Crystal; Space group; Method; Mean atomic volume of the structure optimised with a machine-learned potential and not with DFT [A^3/atom]; E_f (MLIP energy and geometry, not DFT-relaxed) [eV atom⁻¹]; MLIP energy above competing phases (MLIP-relaxed structure, no DFT relaxation) [meV per atom]
Ba₃RuNb₄O₁₅; No. 127; a learned potential, on a structure that the potential relaxed and DFT didn't; 13.46; -2.866; 35